Simulation summary

When monoclinic RbCuZrTe3 in P21/m, monoclinic is calculated with r²SCAN+rVV10, the energy above hull is 0.0 meV/atom, the cohesive energy is 4.02 eV/atom, the density is 5.48 g/cm³ and the formation energy with spin-orbit coupling is -0.942 eV/atom.

When trigonal BaSr(SO4)2 in P-3m1, trigonal is calculated with r2SCAN meta-GGA, the energy above hull is 62 meV/atom, the cohesive energy is 5.08 eV/atom and the density is 3.40 g/cm³.

When Li2HoBiS4 in P2/m is calculated with r2SCAN meta-GGA (remark: 4f levels left out), the energy above hull is 5 meV/atom, the density is 5.13 g/cm³ and the formation energy with spin-orbit coupling is -1.446 eV/atom.

When trigonal TlCaIO6 in P-31c, trigonal is calculated with r2SCAN meta-GGA, the energy above hull is 8 meV/atom, the cohesive energy is 3.69 eV/atom, the density is 6.17 g/cm³ and the formation energy with spin-orbit coupling is -1.172 eV/atom.